[LDA] VIr3 in Pm-3m: unit cell volume (4 atoms) = 53.48 Å³